Computed values

1. TiCoPdSn (I-4m2): DFT-r2SCAN lightness in the CIE L*a*b* color space 75, color coordinate a* 2, yellowness (b*) -1, CIELAB chroma C* 2
2. Sc5S7(001) surface (#12), S termination above Sc and, on the other side, Sc termination above S: DFT-r2SCAN average surface energy of the two slab faces 0.57 J/m2, mean tensile surface stress averaged over in-plane directions -1.2 N/m
3. Au12ZnIn3 (#25): DFT-r2SCAN D_calc 16.01 g/cm³, formation energy ΔE_cp relative to the most competing phases 14 meV/atom, energy of cohesion 3.24 eV/atom, density of states at the Fermi level 0.31 per eV per atom
4. Li2MnIrO6 (C2): DFT-HSE06 theoretical E_g (direct) 2.00 eV